Calculated properties

We ran r²SCAN on amorphous W53Zr28Al14Cu5 (remark: a learned potential made the glass; this method failed its lab check) and found that its κe + κph at room temperature is 4.87 W m-1 K-1, its thermal conductivity (electronic, 300 K) is 4.40 W m-1 K-1 and its lattice thermal conductivity at room temperature is 0.47 W m-1 K-1.
We ran r²SCAN on non-crystalline Mo72Ti16Y12 (remark: a learned potential made the glass; some cells are partly ordered; this method failed its lab check) and found that its κe + κph at room temperature is 6.34 W m-1 K-1, its thermal conductivity (electronic, 300 K) is 5.68 W m-1 K-1 and its lattice thermal conductivity at room temperature is 0.66 W m-1 K-1.